GGA-PBEsol predicts that iron monoboride [Cmcm] (sheared by +2.25% between the [100] and [001] axes) has a lowest Γ-point phonon frequency excluding acoustic modes (imaginary reported as negative) of 231.2 cm^-1.

r2SCAN+rVV10 predicts that Rb2UNp2S6 [C2/m] has a formation energy relative to the convex hull of 25 meV per atom, an E$_{coh}$ per atom of 5.15 eV atom⁻¹ and a calculated density of 5.28 g/cm³.

r2SCAN+rVV10 predicts that zinc bromide [I4$_1$/acd] has a V$_{zz}$(Zn) of 0.71 ×10²¹ V/m², an electric field gradient asymmetry η at the zinc nucleus of 0.94, a modulus of the zinc nuclear quadrupole coupling e²Qq/h of 2.09 MHz and a frequency of the uppermost Zn NQR line of 0.559 MHz.

GGA-PBEsol predicts that Hg$_5$Se$_4$Te [R3m] (uniaxial strain ε = +2.4% along [0001]) has a lowest Γ-point phonon frequency excluding acoustic modes (imaginary reported as negative) of 16.92 cm^-1.

r²SCAN predicts that the (010) surface of PtNi5Al6 [Cmmm] (12.3 Å film) has a surface energy σ of 1.75 J/m^2.

r2SCAN and r2SCAN+rVV10 gives molybdenum trioxide [Pc] (remark: signs depend on the cell's orientation) a bare electronic contribution to r$_{11}$ of -6.78 pm/V, a bare electronic contribution to r$_{42}$ of 4.40 pm/V, a bare electronic contribution to r$_{33}$ of 6.20 pm/V, a bare electronic contribution to r$_{23}$ of 3.86 pm/V, a bare electronic contribution to r$_{13}$ of 0.30 pm/V and a bare electronic contribution to r$_{31}$ of -0.33 pm/V.

Eliashberg theory (on r2SCAN's linear response, with PBEsol's spin-orbit correction) gives AuSb [P63/mmc] (spin-orbit: if heavy) a T$_c$ from the isotropic Eliashberg equations using r2SCAN with any SOC correction applied of 3.1 K, an anisotropic Eliashberg Tc with the r2SCAN functional (incl. SOC correction, if any) of 3.1 K, a λ$_e$-ph of 0.82, a logarithmic average phonon frequency ω$_{log}$ in r2SCAN, including any spin-orbit correction of 7.1 meV, a r2SCAN electronic specific heat coefficient γ, including any spin-orbit correction of 3.57 mJ/(mol K²) and an intrinsic London penetration depth from r²SCAN, with any correction for spin-orbit coupling of 37 nm.

r²SCAN gives Cu$_4$As [I4/m] a lightness (L*) of 83, a CIELAB a* of 1, a color parameter b* of 3 and a CIELAB chroma of 3.